DFT results

Al4TeSeS2 (P3m1) was studied in DFT (LDA), where its unit-cell volume equals 189.9 Å³ and its number of formula units Z equals 1.
Within DFT-PBEsol, In2SiO (R-3m) is found to have a unit-cell volume (hexagonal axes, Z = 6) of 450.7 Å³.
SnPt2Se6 (C2/m, #12) was studied in PBE+D3(BJ), where its unit-cell volume (18 atoms) equals 387.7 Å³.
Within HSEsol, CaCu2O4 (I4_1/a, #88) is found to have a unit-cell volume of 296.5 Å³ and a number of formula units Z of 4.
Within DFT (r2SCAN), Tl4SiO4 (I4_1/a, #88) is found to have a unit-cell volume of 823.0 Å³ and a number of formula units Z of 4.
Within PET-OMat-S (machine-learned potential), TiSnSe4 (Cmmm, #65) is found to have a unit-cell volume (Z = 2) of 309.6 Å³ and a volume per atom of 25.80 Å³.
Mn6GeSi (Pm-3) was studied in SevenNet-0 (machine-learned potential), where its unit-cell volume equals 90.56 Å³ and its number of atoms in the cell equals 8.
L12 TaCo3 (Pm-3m, #221) was studied in AM05, where its unit-cell volume (4 atoms) equals 45.96 Å³.